Simulation summary

We ran r²SCAN on Sr2InO3F [P4/nmm] and found that its bulk modulus is 101 GPa.
We ran r²SCAN on Sr2ZnF6 (strontium zinc fluoride) [P21/c] and found that its hole mass (at 6° from c) is 15 m_e and its hole mass (along b) is 22 m_e.
When the Ba-Ni-Sn compound BaNi2Sn [R-3m] is calculated with r²SCAN, the elastic constant (C11) is 146 GPa, the elastic constant (C12) is 67.7 GPa, the elastic constant (C13) is 24.5 GPa, the elastic constant (C33) is 93.4 GPa, the elastic constant (C44) is 13.7 GPa and the elastic constant (C14) is -3.4 GPa.
We ran r²SCAN on Mg3HfO5 (magnesium hafnium oxide) [Pc] and found that its computed band gap is 5.31 eV.
We ran r²SCAN on the La-Rh-Al compound LaRhAl [Pnma] and found that its shear modulus is 24.1 GPa, its Young's modulus is 66.5 GPa, its Poisson ratio is 0.38, its density is 7.08 g/cm³, its hydrostatic bulk modulus is 89.4 GPa and its universal anisotropy index is 0.86.
We ran r²SCAN+rVV10 on La4AuPS2 [P2/m] and found that its elastic constant (C46) is 15.3 GPa.
When Bi2PdF8 (bismuth palladium fluoride) [C2/m] is calculated with r²SCAN+rVV10, the electron density of states mass is 14 m_e, the effective density of conduction states at 300 K is 1.3e+21 per cm³, the distance to the next conduction band of its spin is 0.02 eV, the hole mass is 4.5 m_e, the hole density of states mass is 5.2 m_e and the effective density of valence states at 300 K is 3e+20 per cm³.
When RuPtCuSi (ruthenium platinum copper silicide) [F-43m] is calculated with r²SCAN, the states at the Fermi level per eV per atom of its element (Ru 4d) is 0.69, the states at the Fermi level per eV per atom of its element (Pt 5d) is 0.20, the states at the Fermi level per eV per atom of its element (Cu 3d) is 0.17 and the states at the Fermi level per eV per atom of its element (Si 3p) is 0.098.